orthorhombic Rh2O3(001) on top of t-HfO2(100) / r2SCAN+rVV10 / interface separation energy: 1.64 J/m2 / shortest nearest-neighbor distance across the interface: 1.99 angstrom / interface dipole Δ: 1.20 eV
tetragonal InP2Pd7Sb2 [I4/mmm] / DFT-r2SCAN / ω_p: 4.33 eV / rms electron group velocity at E_F: 6.62 ×10⁵ m/s / electrical resistivity times electron MFP: 18.8 ×10⁻¹⁶ Ω m² / ħω_p,min: 2.42 eV / highest plasma frequency ω_p in any direction: 5.02 eV / resistivity–mean free path product along the best axis: 14.2 ×10⁻¹⁶ Ω m²
TiIrP [P-62m], (10-10) surface, 21.5 Å film / vdW-DF2 / electron work function: 4.4 eV
tetragonal InN3ScY [I4mm], (001) biaxial strain, ε = -0.8% / DFT-PBEsol / volume per atom: 13 Å³ per atom